First-principles data

[r²SCAN] Na5Fe2Cr3S10 (C2/m): unit-cell volume = 720.4 Å³, number of atoms in the cell = 40
[r2SCAN+rVV10] Ga8BiSb7 (F-43m): unit-cell volume = 1843 Å³, number of formula units Z = 4, volume per atom = 28.79 Å³
[GFN1-xTB (tight binding)] Pb3CdSeTe3 (Amm2): unit-cell volume (16 atoms) = 462.4 Å³
[PBE+D3(BJ)] WVS2Te2 (P3m1): unit-cell volume = 121.1 Å³, number of atoms in the cell = 6, volume per atom = 20.19 Å³
[PET-OMat-S (machine-learned potential)] Ta7VCr2Mn2 (I4mm): unit-cell volume (24 atoms) = 371.7 Å³, volume per atom = 15.49 Å³
[DFT-LDA] Ag2HgSiTe4 (I-42m): unit-cell volume (Z = 2) = 474.5 Å³
[HSE] TiCl4 (P21/c) (remark: it relaxed far from the starting structure): unit-cell volume (Z = 4) = 822.6 Å³
[MACE-MPA-0+D3(BJ) (machine-learned potential)] HfSnO4 (P-4m2): unit-cell volume = 67.65 Å³, number of formula units Z = 1
[rVV10] Ne (Fm-3m) (remark: doubtful: two programs disagree under rVV10): unit-cell volume (4 atoms) = 74.04 Å³
[r²SCAN] PrAg5Al7 (Imm2): unit-cell volume (26 atoms) = 462.3 Å³, volume per atom = 17.78 Å³
[GGA-PBEsol] TaSbS5 (I4mm): unit-cell volume = 461.4 Å³, number of formula units Z = 2
[r2SCAN+U] MgMnVF6 (P42nm): unit-cell volume (18 atoms) = 219.2 Å³, volume per atom = 12.18 Å³